With r2SCAN, we obtain for IrPtAg in P4/nmm an ε_2 at 3 eV excluding the intraband (Drude) term of 12 and an ε_2 at 5 eV excluding the intraband (Drude) term of 5.0.
With r2SCAN+U, we obtain for Ba2YbUO6 in #2 a Ba 5p orbital occupancy per atom of 5.9, a Ba 5p-band center vs. VBM (occupied states) of -12.01 eV, an Yb 5d orbital occupancy per atom of 1.2, an Yb 5d-band center vs. VBM (occupied states) of -3.45 eV, an Yb 4f orbital occupancy per atom of 13 and an Yb 4f-band center vs. VBM (occupied states) of -2.01 eV.
Calculations on Hf3VRh4 in I4/mmm with PBEsol (remark: doubtful) yield an electronic density of states near the Fermi level (within about 0.2 eV) of 0.915 states/eV per atom and a largest local magnetic moment (spin contribution) of 1.971 Bohr magnetons.
Calculations on Ca4Mg3FeSi8O24 in #1 with r2SCAN+U yield an energy above the convex hull of 0.0 meV per atom and a theoretical density of 3.37 g cm⁻³.
With r2SCAN, we obtain for CaAl2Se2S2 in #66 (T/K = 300) a median speed of heat-carrying phonons along the lowest-κ direction of 1.7 km/s and a median lifetime of heat-carrying phonons along the direction of lowest thermal conductivity of 4.2 ps.
With r2SCAN+rVV10, we obtain for Sr2SnSbAs in P21/m a square root of the a-axis mean-square displacement of Sr at 298 K of 0.127 angstrom, a b-axis RMS displacement of Sr at 298 K of 0.120 angstrom, a root-mean-square displacement of strontium along the c axis at 298 K of 0.128 angstrom, a square root of the a-axis mean-square displacement of Sn at 298 K of 0.131 angstrom, a b-axis RMS displacement of Sn at 298 K of 0.123 angstrom and a root-mean-square displacement of tin along the c axis at 298 K of 0.119 angstrom.
Calculations on a (001) film of ScZnIn2 (about 7 Å thick ({0001} on the underlying hexagonal axes), with Mg for the outermost In) with PBEsol yield an electronic density of states near the Fermi level (within about 0.2 eV) of 0.756 states/eV per atom.
Calculations on LaTiAsO2 in #63 with r2SCAN yield a mean atomic volume of 15.9 Å³/atom.